With DFT-PBEsol, we obtain for SrPd2Al2 (I4/mmm) a volume of the conventional unit cell (10 atoms) of 200.4 Å³ and a volume per atom of 20.04 Å³.
Calculations on V3AuN (Cmmm) with DFT (r2SCAN) yield a unit cell volume (Z = 4) of 254.0 Å³.
With DFT-PBEsol, we obtain for V3Cr5 (P4/mmm) a unit cell volume (Z = 1) of 93.75 Å³.
Calculations on AlNi2Mo (P4/mmm) with PET-OMat-S (machine-learned potential) yield a cell volume of 50.15 Å³, a number of atoms in the cell of 4 and a volume per atom of 12.54 Å³.
Calculations on FeMoBaP2 (I-4m2) with DFT-PBEsol yield a conventional cell volume (Z = 2) of 193.4 Å³.
Calculations on GaFeSr2O5 (Fmmm) with PBE+U yield a unit cell volume (Z = 8) of 1014 Å³.
Calculations on Co4SiGe (Pmc2_1) with PET-OMat-S (machine-learned potential) yield a unit-cell volume of 133.5 Å³ and a number of formula units Z of 2.
With DFT (r2SCAN), we obtain for In5GaAl2As8 (Amm2) a conventional cell volume of 839.0 Å³ and a number of formula units Z of 2.
With DFT (r2SCAN), we obtain for Mo3Zr3SiP2 (P-62m) a cell volume (Z = 1) of 146.2 Å³ and a volume per atom of 16.24 Å³.
With DFT-PBEsol, we obtain for Ba4ZrSn2RuO12 (R-3m) a unit cell volume (hexagonal axes, 60 atoms) of 885.6 Å³ and a volume per atom of 14.76 Å³.
Calculations on WSSe (Imm2) with rev-vdW-DF2 yield a volume of the conventional unit cell of 470.0 Å³, a number of atoms in the cell of 24 and a volume per atom of 19.58 Å³.
With revPBE, we obtain for HfZrTi6N8 (Amm2) a conventional cell volume of 334.8 Å³, a number of formula units Z of 2 and a volume per atom of 10.46 Å³.